Simulation summary

| Compound | Space group | Functional | Result |
|---|---|---|---|
| Ca$_{2}$Ga$_{4}$GeZn$_{3}$ | P$\bar{4}$m2, no. 115 | r²SCAN | electron occupation of the 3d subshell per zinc atom 9.9; mean energy of the filled zinc 3d states measured from the Fermi level -7.76 eV; electron occupation of the 4s subshell per gallium atom 1.4; mean energy of the filled gallium 4s states measured from the Fermi level -6.53 eV; electron occupation of the 4p subshell per gallium atom 2.9; mean energy of the filled gallium 4p states measured from the Fermi level -3.11 eV |
| AlGe$_{7}$Ti$_{4}$ | I$\bar{4}$m2, no. 119 | r²SCAN | electron occupation of the 3d subshell per titanium atom 3.1; mean energy of the filled titanium 3d states measured from the Fermi level -1.98 eV; electron occupation of the 3p subshell per aluminum atom 2.1; mean energy of the filled aluminum 3p states measured from the Fermi level -4.67 eV; electron occupation of the 4s subshell per germanium atom 1.4; mean energy of the filled germanium 4s states measured from the Fermi level -8.95 eV |
| Al$_{6}$PdSr | P4/mmm, no. 123 | r²SCAN | electron occupation of the 4d subshell per palladium atom 9.3; mean energy of the filled palladium 4d states measured from the Fermi level -4.34 eV; electron occupation of the 3p subshell per aluminum atom 2.3; mean energy of the filled aluminum 3p states measured from the Fermi level -3.07 eV |
| S$_{2}$Se$_{4}$Ta$_{2}$Ti | P3m1, no. 156 | r²SCAN+rVV10 | electron occupation of the 3d subshell per titanium atom 2.6; mean energy of the filled titanium 3d states measured from the Fermi level -3.08 eV; electron occupation of the 5d subshell per tantalum atom 3.9; electron occupation of the 4p subshell per selenium atom 4.3; mean energy of the filled selenium 4p states measured from the Fermi level -3.12 eV; electron occupation of the 3p subshell per sulfur atom 4.5 |
| RuScZr | C2/m, no. 12 | r²SCAN | electron occupation of the 3d subshell per scandium atom 1.7; mean energy of the filled scandium 3d states measured from the Fermi level -1.73 eV; electron occupation of the 4d subshell per zirconium atom 3.0; mean energy of the filled zirconium 4d states measured from the Fermi level -2.02 eV; electron occupation of the 4d subshell per ruthenium atom 7.5; mean energy of the filled ruthenium 4d states measured from the Fermi level -2.46 eV |
| Ba$_{2}$CoO$_{6}$Pd | C2/m, no. 12 | r²SCAN+U | electron occupation of the 2p subshell per oxygen atom 5.1; mean energy of the filled oxygen 2p states measured from the Fermi level -2.52 eV |
| Ag2Au6Si | P-62m | r²SCAN | electron occupation of the 4d subshell per silver atom 9.9; mean energy of the filled silver 4d states measured from the Fermi level -4.62 eV; electron occupation of the 5d subshell per gold atom 9.7; mean energy of the filled gold 5d states measured from the Fermi level -4.49 eV; electron occupation of the 3p subshell per silicon atom 3.0; mean energy of the filled silicon 3p states measured from the Fermi level -4.75 eV |
| BKO$_{8}$S$_{2}$ | P4/ncc, no. 130 | r²SCAN | electron occupation of the 3p subshell per potassium atom 6.0; K 3p-band center vs. VBM (occupied states) -10.21 eV; electron occupation of the 2p subshell per boron atom 1.1; B 2p-band center vs. VBM (occupied states) -7.54 eV; electron occupation of the 3p subshell per sulfur atom 1.3; S 3p-band center vs. VBM (occupied states) -6.35 eV |
| AsO$_{6}$Pd$_{2}$ | P4$_{2}$/mnm, no. 136 | r²SCAN | electron occupation of the 2p subshell per oxygen atom 4.9; mean energy of the filled oxygen 2p states measured from the Fermi level -4.49 eV |
| HfZr5P6 | C2/m | r²SCAN | electron occupation of the 5d subshell per hafnium atom 3.1; electron occupation of the 4d subshell per zirconium atom 3.1; mean energy of the filled zirconium 4d states measured from the Fermi level -3.61 eV; electron occupation of the 3p subshell per phosphorus atom 3.8; mean energy of the filled phosphorus 3p states measured from the Fermi level -4.25 eV |
| As$_{3}$Co$_{4}$S$_{5}$ | R3, no. 146 | r²SCAN | electron occupation of the 3p subshell per sulfur atom 4.4; mean energy of the filled sulfur 3p states measured from the Fermi level -5.30 eV |
| In$_{7}$Sr$_{2}$Zn | P$\bar{4}$m2, no. 115 | r²SCAN | electron occupation of the 3d subshell per zinc atom 10; mean energy of the filled zinc 3d states measured from the Fermi level -7.54 eV; electron occupation of the 5s subshell per indium atom 1.1; mean energy of the filled indium 5s states measured from the Fermi level -5.99 eV; electron occupation of the 5p subshell per indium atom 2.4; mean energy of the filled indium 5p states measured from the Fermi level -2.98 eV |